With DFT-r2SCAN, we obtain for Sn₆ScLa [P4/mmm, tetragonal] a Fermi-level density of states g(EF) in the presence of SOC of 0.59 per eV per atom.